DFT results

[PET-MAD-S 1.6+D3(BJ) (machine-learned potential)] Ga2AlIn3N6 in Cm: unit-cell volume (Z = 2) = 313.5 Å³
[PBEsol] cubic LaAlO3 in Pm-3m: unit-cell volume (Z = 1) = 54.05 Å³
[r2SCAN+rVV10] Nd3KTe4 in P63/mmc: unit-cell volume = 546.6 Å³, number of atoms in the cell = 16, volume per atom = 34.16 Å³
[PBEsol] KLaTi2O6 in Amm2: unit-cell volume (Z = 2) = 236.4 Å³, volume per atom = 11.82 Å³
[LDA] NbYPb2O6 in C2/m: unit-cell volume = 277.8 Å³, number of atoms in the cell = 20
[PBEsol] Zn2Ni4TiHf5 in I4/mmm: unit-cell volume (24 atoms) = 375.8 Å³
[r2SCAN+rVV10] antimony arsenide in R-3m: unit-cell volume (hexagonal axes) = 313.6 Å³, number of atoms in the cell = 12, volume per atom = 26.13 Å³
[r2SCAN] CsTeSe3 in P21/c: unit-cell volume (20 atoms) = 707.9 Å³, volume per atom = 35.39 Å³
[MACE-MPA-0 (machine-learned potential)] Rh in Fm-3m: unit-cell volume (4 atoms) = 56.60 Å³
[SOGGA] AgSrI6 in P-1: unit-cell volume = 334.5 Å³, number of formula units Z = 1
[PBEsol] Cu2Ir in I4/mmm: unit-cell volume = 74.57 Å³, number of atoms in the cell = 6
[revTPSS] SnTi3 in Cmcm: unit-cell volume = 278.2 Å³, number of formula units Z = 4
[r2SCAN] hexagonal lanthanum oxide in P-3m1: unit-cell volume (Z = 1) = 82.15 Å³, volume per atom = 16.43 Å³
[PBEsol] Th2SbN2 in I4/mmm: unit-cell volume (Z = 2) = 219.2 Å³, volume per atom = 21.92 Å³
[MACE-MPA-0 (machine-learned potential)] Ga4PAs3 in Pc: unit-cell volume = 366.2 Å³, number of formula units Z = 2
[r2SCAN+rVV10] MgK2GeSe2S2 in C2: unit-cell volume (Z = 2) = 399.0 Å³
[r2SCAN] TiNi6Ga in P4/mmm: unit-cell volume (Z = 1) = 89.59 Å³
[HSE06] TiSi2O6 in C2: unit-cell volume (18 atoms) = 268.9 Å³, volume per atom = 14.94 Å³
[r2SCAN] ZnCu2SiTe2S2 in Fmm2: unit-cell volume (32 atoms) = 704.3 Å³
[r2SCAN+rVV10] C8H26Ga2N4 in P-1: unit-cell volume (Z = 1) = 329.1 Å³
[r2SCAN] V2Ba2Te2O11 in P21/m: unit-cell volume = 555.6 Å³, number of atoms in the cell = 34, volume per atom = 16.34 Å³
[r2SCAN] Rh3Fe2Y2B4 in Fmmm: unit-cell volume = 581.2 Å³, number of atoms in the cell = 44
[HSE06+D3] ZrTiS4 in C2/c: unit-cell volume = 509.1 Å³, number of formula units Z = 4
[r2SCAN+U] CoMnVO5 in C2/c: unit-cell volume (Z = 4) = 383.7 Å³, volume per atom = 11.99 Å³
[r2SCAN] Hg2SiGeO6 in R-3: unit-cell volume (hexagonal axes) = 304.6 Å³, number of formula units Z = 3
[PBEsol] Au2GeBi2 in P-1: unit-cell volume = 229.4 Å³, number of formula units Z = 2
[r2SCAN+D4] GeSe2 in P21/c: unit-cell volume = 336.5 Å³, number of atoms in the cell = 12, volume per atom = 28.04 Å³
[PET-OMAD-S (machine-learned potential)] Mg4CdS2Se3 in Imm2: unit-cell volume (20 atoms) = 501.0 Å³
[HSE06] Sr2Pd2Ag in Immm: unit-cell volume = 249.6 Å³, number of atoms in the cell = 10
[r2SCAN] Pd3PtTe8 in P-3m1: unit-cell volume = 301.9 Å³, number of formula units Z = 1
[r2SCAN] Rb2In2(Te4O10)(TeO3)2 in P-1: unit-cell volume (Z = 1) = 461.8 Å³
[r2SCAN] LiSr4Bi3O12 in Im-3m: unit-cell volume (40 atoms) = 582.3 Å³, volume per atom = 14.56 Å³